Y2Co7 (R-3m)
functional: GGA-PBE
density: 7.62 g/cm³
energy above competing phases: 7 meV/atom
cohesive energy: 4.98 eV/atom
states at Fermi level: 1.61 per eV per atom

K2NaAuO2 (Ibam)
functional: r²SCAN+rVV10
density: 5.12 g/cm³
energy above competing phases: 67 meV/atom
cohesive energy: 3.21 eV/atom

TlSb2O6 (P-31m)
functional: r²SCAN
density: 7.09 g/cm³
energy above competing phases: 41 meV/atom
cohesive energy: 4.03 eV/atom
states at Fermi level: 0.27 per eV per atom

YbBe2N2 (Fddd)
functional: GGA-PBE
density: 7.93 g/cm³
energy above competing phases: 118 meV/atom
cohesive energy: 4.89 eV/atom

MS2-LiB
functional: r²SCAN
density: 1.26 g/cm³
cohesive energy: 4.07 eV/atom
states at Fermi level: 0.187 per eV per atom

CsScInF7 (Pmma)
functional: r²SCAN
density: 4.60 g/cm³
energy above competing phases: 9 meV/atom
cohesive energy: 4.80 eV/atom

LiBr (R-3)
functional: GGA-PBE
density: 2.04 g/cm³
energy above competing phases: 38 meV/atom
cohesive energy: 3.03 eV/atom
experiment: LiBr (Fm-3m): density 3.47 g/cm³ (given as specific gravity); LiBr (rock salt, Fm-3m): cohesive energy 3.1 eV per atom

Li3PS4 (Pnma)
functional: r²SCAN
density: 1.85 g/cm³
energy above competing phases: 22 meV/atom
cohesive energy: 3.55 eV/atom

LiBa2AsTe (P63/mmc)
functional: r²SCAN+rVV10
density: 4.82 g/cm³
energy above competing phases: 22 meV/atom
cohesive energy: 3.86 eV/atom

CoRh2Ir2 (P4/nmm)
functional: r²SCAN
density: 16.04 g/cm³
energy above competing phases: 42 meV/atom
cohesive energy: 5.95 eV/atom
states at Fermi level: 0.98 per eV per atom

CsAgBTe2 (C222)
functional: r²SCAN+rVV10
density: 5.21 g/cm³
energy above competing phases: 188 meV/atom
cohesive energy: 3.37 eV/atom

RbBS3 (P21/c)
functional: GGA-PBE
density: 2.55 g/cm³
energy above competing phases: 5 meV/atom
cohesive energy: 3.97 eV/atom